| compound | space group | case | theory | remark | result | lab value |
|---|---|---|---|---|---|---|
| Mo2O3 | R-3c | element: Mo | PBEsol+U+V | - | mean U_LR 4.56 eV; mean extended Hubbard parameter V for metal–ligand pairs (linear response) 0.95 eV; d-state share of the valence band edge calculated with PBEsol+U+V 63 % | - |
| HfZn2GeO6 | C2/m | - | hybrid DFT (HSE06) | - | net magnetization 0.00 Bohr magnetons per atom | - |
| AsTeBr | P3m1 | - | r2SCAN+rVV10 | - | relaxation strain of the exfoliated layer 0.0 %; interlayer spacing in the crystal 6.41 angstrom; nearest atom-pair distance across the interlayer gap 3.79 angstrom | - |
| NiMn | Cmmm | - | DFT-PBEsol | doubtful | lowest q = 0 optical phonon frequency ν_opt (minus sign if imaginary) 162.2 1/cm | - |
| Sc4Ru2ZnSn | R-3m | - | DFT (r2SCAN) | - | Vzz(Ru) -0.60 ×10²¹ V/m²; ηQ(Ru) 0.00; size of the Ru NMR quadrupolar coupling CQ 6.63 MHz; highest-frequency Ru NQR line 1.99 MHz; Vzz(Zn) 0.17 ×10²¹ V/m²; ηQ(Zn) 0.00 | - |
| Cu2BaP4 | Fddd | - | r2SCAN + SOC | The undoped crystal's own electrons and holes change the coefficient by 10 μV/K or more up to 10²¹ per cm³ at 300 K, up to 10²¹ at 600 K and up to 10²¹ at 900 K, and the second set's often at heavier doping and lower temperature too. Those values, of which some even have their sign reversed, hang on the overlap, and on giving electrons and holes the same relaxation time. r2SCAN can close a real gap. HSE06 gives these bands no gap | undoped a-axis Seebeck coefficient at 300 K 2 μV K⁻¹; undoped a-axis Seebeck coefficient at 600 K 8 μV K⁻¹; undoped a-axis Seebeck coefficient at 900 K 8 μV K⁻¹; Sb (undoped, 300 K) -2 μV K⁻¹; Sb (undoped, 600 K) 4 μV K⁻¹; Sb (undoped, 900 K) 12 μV K⁻¹ | - |
| AuBi2 | P-3m1 | - | G0W0@r2SCAN | - | G0W0 electron lifetime at 2 eV 6.9 fs; electron inelastic mean free path λ at 2 eV in the G0W0 approximation 8.7 nm; electron inelastic mean free path λ at 5 eV in the G0W0 approximation 1.8 nm; inelastic lifetime τ of 2 eV holes in the G0W0 approximation 5.6 fs; hole λ_inel (2 eV, G₀W₀) 5.3 nm | - |
| Rh4ScSi2 | Pnma | - | DFT (r2SCAN) | - | ΔEf -1.03 eV atom⁻¹ | - |
| MgFeAl6Si2O18B2 | Pmc2_1 | - | r2SCAN+U | - | ΔEf -3.11 eV atom⁻¹ | - |
| Au4Ca2Ba | Immm | - | DFT (r2SCAN) | - | second-order elastic constant C11 62.0 GPa; second-order elastic constant C12 40.5 GPa; second-order elastic constant C13 32.1 GPa; second-order elastic constant C22 82.2 GPa; second-order elastic constant C23 51.3 GPa; second-order elastic constant C33 92.3 GPa | - |
| TaZnGaGe | I-4m2 | - | hybrid DFT (HSE06) | - | Debye temperature derived from elastic moduli 372.0 K | - |
| Co9WV2 | R3m | - | DFT (r2SCAN) | - | mean atomic volume 11.0 Å³ per atom | - |
| Ba2Pd6BAs | R-3m | - | DFT (r2SCAN) | - | imaginary part of the interband dielectric function at 3 eV 8.4; imaginary part of the interband dielectric function at 5 eV 5.9 | - |
| BiNdCa2O6 | R3 | - | r2SCAN shifted to the HSE06 gap | 4f levels left out | photon energy at which the direct absorption coefficient reaches 1 μm⁻¹ 3.90 eV; computed absorption onset relative to the band gap 0.23 eV; photon energy at which the direct absorption coefficient reaches 10 μm⁻¹ 4.00 eV; absorption coefficient at 589 nm from direct transitions 0.00 per μm; theoretical maximum power conversion efficiency of a 0.5 μm thick solar cell from direct absorption 0.1 % | - |
| BaLa4Cr4TiO15 | Cmmm | - | r2SCAN+U shifted to the HSE06 gap | - | na(589 nm) 2.33; index of refraction for b-polarized light (589 nm) 2.34; RI at 589 nm (along c) 2.31 | - |
| TlMoOF2 | Imma | C2/m-ordered | BLYP | doubtful: it includes the strain energy of another functional's geometry | E − E(P4/mmm ordering) -49.23 meV/atom | - |
| RhCuO2 | P6_3/mmc | - | DFT (r2SCAN) | - | modulus of elasticity in shear 48.6 GPa; Young's modulus of elasticity 134 GPa; Poisson's ratio 0.38; density 7.04 g cm⁻³; B 173 GPa; universal anisotropy 1.7 | - |
| stack of two YOCl monolayers | - | - | r2SCAN+rVV10 | - | work of adhesion 0.205 J/m2; tangential stiffness 10.1 GPa/nm; interlayer gap between outermost atomic planes 3.00 angstrom | - |
| HfLi2Br6 | P-31c | - | r2SCAN+rVV10 | - | minimum Hf–Br interatomic distance 2.61 angstrom; minimum Li–Br interatomic distance 2.71 angstrom | - |
| SnInTe3 | P-31m | - | DFT (LDA) | - | electronic DOS in a window of about ±0.4 eV centered on the Fermi energy 0.215 states/eV per atom | - |
| AgCa2O3 | C2/m | - | DFT (r2SCAN) | - | splitting between the top valence band and the next same-spin band 0.56 eV | - |
| RbPbClF2 | Cmcm | - | r2SCAN shifted to the HSE06 gap | - | photon energy at which the direct absorption coefficient reaches 1 μm⁻¹ 5.63 eV; computed absorption onset relative to the band gap 0.15 eV; photon energy at which the direct absorption coefficient reaches 10 μm⁻¹ 5.77 eV; absorption coefficient at 589 nm from direct transitions 0.00 per μm; theoretical maximum power conversion efficiency of a 0.5 μm thick solar cell from direct absorption 0.0 % | - |
| Sb2PoSe2 | R3m | - | hybrid DFT (HSE06) | - | computed band gap 0.66 eV | - |
| Hf2N2Se | P6_3/mmc | - | DFT (r2SCAN) | - | me* (∥ ab) 0.36 m_e; electron effective mass along the c axis 0.72 m_e | - |
| PtNi2Se6 | R-3 | - | rVV10 | - | ΔEf -0.28 eV atom⁻¹ | - |
| SnRhAs | P2_1/c | - | DFT (r2SCAN) | - | mean atomic volume 20.0 Å³ per atom | - |
| GaNiZnO4 | C2/c | - | r2SCAN+U | - | Zn RMS displacement per axis at 298 K 0.071 angstrom; Ni RMS displacement per axis at 298 K 0.057 angstrom; Ga RMS displacement per axis at 298 K 0.063 angstrom; O RMS displacement per axis at 298 K 0.068 angstrom | - |
| tetragonal Zn3P2 | - | geometry: r2SCAN | mBJ | - | computed band gap 1.24 eV | band gap 1.5 eV (300 K, direct) |
| MnLaGe | P4/nmm | - | DFT (r2SCAN) | doubtful: it relaxed to a cell whose proportions differ from the given one's by over 8% | ΔEf -0.64 eV atom⁻¹ | - |
| BaCoRuO6 | P312 | - | r2SCAN+U | - | compression modulus 101 GPa | - |
| ThAgCsSe3 | Cmcm | - | r2SCAN+rVV10 | - | CBM effective mass 1.20 m_e | - |
| AuCoCuSe3 | P2_1/c | - | r2SCAN+rVV10 | the magnetic order is undecided | net magnetization 0.00 Bohr magnetons per atom | - |